| crystal | space group | theory | result |
|---|---|---|---|
| SiGe | No. 119 | DFT-PBEsol | unit cell volume 66.47 Å³; number of formula units Z 2 |
| Li$_{2}$PtO$_{3}$ | No. 12 | DFT-HSE06 | unit cell volume (24 atoms) 221.0 Å³ |
| BeCN$_{2}$ | No. 43 | DFT-r2SCAN | unit cell volume (32 atoms) 305.3 Å³ |
| Hg$_{2}$PtF$_{6}$ | No. 148 | DFT-HSE06 | unit cell volume (hexagonal axes, 27 atoms) 511.1 Å³ |
| Ag8OF3 | P-3m1 | DFT-r2SCAN | unit cell volume 176.3 Å³; number of atoms in the cell 12 |
| Ge8S5SeTe2 | P2/m | DFT-PBEsol | unit cell volume (16 atoms) 335.6 Å³; volume per atom 20.97 Å³ |
| Ti$_{3}$WC$_{4}$ | No. 166 | GFN1-xTB (tight binding) | unit cell volume (hexagonal axes) 229.5 Å³; number of formula units Z 3; volume per atom 9.563 Å³ |
| ScAuPb | No. 216 | DFT (LDA) | unit cell volume (Z = 4) 269.9 Å³ |
| TaV$_{2}$B$_{6}$ | No. 166 | DFT-PBE | unit cell volume (hexagonal axes, Z = 3) 226.4 Å³ |
| GeTe | P212121 | rev-vdW-DF2 | unit cell volume (Z = 8) 483.1 Å³ |
| Li$_{2}$CdSnSe$_{2}$Te$_{2}$ | No. 5 | DFT-PBEsol | unit cell volume (16 atoms) 455.7 Å³ |
| InGaN$_{2}$ | No. 115 | LAK | unit cell volume 55.52 Å³; number of formula units Z 1 |